monoclinic Pb3PO2F7 (Pm) was studied in r²SCAN+rVV10, where its volume of the conventional unit cell equals 188.0 Å³ and its number of formula units Z equals 1.
Ca2Pd3Ga (R-3m) was studied in DFT-PBEsol, where its volume of the unit cell (hexagonal axes, 18 atoms) equals 329.4 Å³ and its volume per atom equals 18.30 Å³.
Within PBE+D3(BJ), 1T-titanium(IV) selenide is found to have a volume of the conventional unit cell of 61.59 Å³, a number of formula units Z of 1 and a volume per atom of 20.53 Å³.
Within r²SCAN+D3(BJ), monoclinic orthophosphoric acid (H3PO4) (Cm) is found to have a volume of the unit cell of 139.4 Å³, a number of formula units Z of 2 and a volume per atom of 8.713 Å³.